First-principles data

tetragonal CrPt4V3 (I4/mmm, tetragonal) by PBEsol+DMFT -> linear specific heat coefficient γ 27.680 mJ/(mol K²)